{"formula": "Hf4Ag3", "sg": "I4/mmm", "xc": "r2SCAN", "net magnetic moment [μB/atom]": 0.00}
{"formula": "α-Po", "case": "(310) surface plane", "xc": "r2SCAN+rVV10", "surface energy [J/m2]": 0.39}
{"formula": "Ni", "sg": "Fm-3m, #225", "case": "(111) surface plane, film thickness 4.0 Å", "xc": "PBEsol", "density of states within about 0.2 eV of the Fermi level [states/eV per atom]": 1.809, "spin polarisation near the Fermi level [%]": -80.91, "largest spin moment on one atom [μB]": 0.706}
{"formula": "AgAlTe2", "sg": "I-42d, #122", "xc": "r2SCAN", "electronic permittivity by r2SCAN": 7.62}